{"formula": "monoclinic La2Ti3O9", "sg": "P2/m", "xc": "DFT-r2SCAN", "net spin moment [μ_B/atom]": 0.00}